First-principles data

With PET-MAD-S 1.6 (machine-learned potential), we obtain for AgAlTe<sub>2</sub> (Pmn2<sub>1</sub>) a conventional cell volume (8 atoms) of 248.5 Å³.

Calculations on IrSnTe (P2<sub>1</sub>/c) with PET-OMat-S (machine-learned potential) yield a conventional cell volume (12 atoms) of 277.9 Å³ and a volume per atom of 23.16 Å³.

With GFN1-xTB (tight binding), we obtain for S<sub>3</sub>SeW<sub>2</sub> (P3m1) a conventional cell volume of 104.6 Å³ and a number of formula units Z of 1.

With DFT-PBEsol, we obtain for Ga (Pnnm) a conventional cell volume of 113.9 Å³ and a number of atoms in the cell of 6.

Calculations on monoclinic ReS2SeSnTe (Cm) with rVV10 yield a conventional cell volume (Z = 4) of 597.3 Å³.

Calculations on chalcopyrite BCuSe<sub>2</sub> with DFT-PBEsol yield a conventional cell volume of 265.7 Å³ and a number of formula units Z of 4.

Calculations on B<sub>2</sub>NbSc (Amm2) with DFT-r2SCAN yield a conventional cell volume of 98.08 Å³, a number of formula units Z of 2 and a volume per atom of 12.26 Å³.

Calculations on In2BiSbO8 (Immm) with vdW-DF-C09 yield a conventional cell volume (Z = 2) of 320.9 Å³.